We ran PET-OMat-S (machine-learned potential) on gallium aluminum selenide (GaAlSe3) (No. 9) and found that its E_form is -0.71 eV per atom.

When TlMgBiBr6 (P312) is calculated with DFT-HSE06, the softest optical mode frequency at q = 0 (negative if unstable) is 24.16 1/cm.